DFT results

- RbGeH3 [P21/m]: DFT-PBEsol unit cell volume 175.6 Å³, number of atoms in the cell 10
- AuBrF [Imma]: r2SCAN+rVV10 volume of the unit cell 286.3 Å³, number of atoms in the cell 12, volume per atom 23.86 Å³
- Al₄FeTh [Cmcm]: DFT-r2SCAN unit cell volume (24 atoms) 439.0 Å³
- GaRhRuHf [F4̄3m]: HISS conventional cell volume 238.9 Å³, number of atoms in the cell 16, volume per atom 14.93 Å³
- Au4BP [P4/mmm]: DFT (LDA) cell volume V (6 atoms) 96.23 Å³
- CdMgPb₂O₆ [R3]: DFT-r2SCAN cell volume (hexagonal axes) 390.6 Å³, number of formula units Z 3, volume per atom 13.02 Å³
- Sc2Pd2LiAu [Amm2]: r2SCAN+SOC cell volume 206.0 Å³, number of atoms in the cell 12
- CsSbCl₄F₂ [P4₂/m]: r2SCAN+rVV10 conventional cell volume (16 atoms) 518.2 Å³
- SnNiAu₂ [R3m]: HISS volume of the unit cell (hexagonal axes) 216.7 Å³, number of atoms in the cell 12
- BiLi₃S₄ [I4/mmm]: DFT-r2SCAN cell volume V (16 atoms) 298.1 Å³, volume per atom 18.63 Å³
- SnZnP₂ [P4̄m2]: DFT-r2SCAN unit cell volume (Z = 1) 90.30 Å³
- Hg₃S₂Se [I4̄m2]: SevenNet-0 (machine-learned potential) cell volume V 339.8 Å³, number of formula units Z 2, volume per atom 28.32 Å³
- Rh₇Zn [Fm3̄m]: PET-MAD-S 1.6 (machine-learned potential) unit cell volume (32 atoms) 436.1 Å³
- GaKCs₃I₅ [P1]: PET-MAD-S 1.6 (machine-learned potential) unit cell volume 521.6 Å³, number of formula units Z 1
- PbB₄O₇ [Pmn2₁]: DFT-PBEsol unit-cell volume (Z = 2) 205.2 Å³
- SnAu₂Ag [F4̄3m]: SevenNet-0 (machine-learned potential) cell volume 316.4 Å³, number of formula units Z 4
- LaZnGa [Imma]: DFT-r2SCAN volume of the unit cell 254.0 Å³, number of atoms in the cell 12
- SnHf₂Sr₃O₉ [P4/mmm]: SevenNet-0 (machine-learned potential) cell volume (Z = 1) 211.7 Å³
- Y3Au2Pd3 [P-62m]: SG4 unit cell volume 163.5 Å³, number of formula units Z 1
- Sn₃InTe₄ [Pm3̄m]: DFT-PBE volume of the conventional unit cell 260.1 Å³, number of formula units Z 1
- Cd₄SrO₅ [I4/m]: DFT-r2SCAN cell volume V (Z = 2) 275.4 Å³, volume per atom 13.77 Å³
- ZnAg₂Pd₂ [I4/mmm]: DFT (LDA) unit-cell volume 145.2 Å³, number of atoms in the cell 10, volume per atom 14.52 Å³
- Hf2ZrRuN4 [P-6m2]: TM cell volume V 90.41 Å³, number of atoms in the cell 8
- CuNb₅ [P4/mmm]: MACE-MPA-0 (machine-learned potential) unit cell volume 103.7 Å³, number of formula units Z 1